PdPtSr$_{2}$ (Fm-3m, No. 225)
functional: DFT-r2SCAN
mean Bader atomic volume of strontium: 18.2 Å3
mean Bader atomic volume of palladium: 29.2 Å3
mean Bader atomic volume of platinum: 33.5 Å3

Ag$_{4}$GaLa$_{5}$ (P4/mmm, No. 123)
functional: DFT-r2SCAN
mean Bader atomic volume of lanthanum: 25.0 Å3
mean Bader atomic volume of silver: 30.4 Å3
mean Bader atomic volume of gallium: 29.6 Å3

C$_{7}$H$_{7}$NO$_{4}$ (Pna2$_{1}$, No. 33)
functional: r2SCAN+rVV10
mean Bader atomic volume of carbon: 9.4 Å3
mean Bader atomic volume of hydrogen: 5.7 Å3
mean Bader atomic volume of oxygen: 15.3 Å3
mean Bader atomic volume of nitrogen: 7.4 Å3

C$_{14}$H$_{15}$NO$_{2}$S (P-1, No. 2)
functional: r2SCAN+rVV10
mean Bader atomic volume of carbon: 10.8 Å3
mean Bader atomic volume of hydrogen: 6.3 Å3
mean Bader atomic volume of oxygen: 17.8 Å3
mean Bader atomic volume of nitrogen: 13.4 Å3
mean Bader atomic volume of sulfur: 5.6 Å3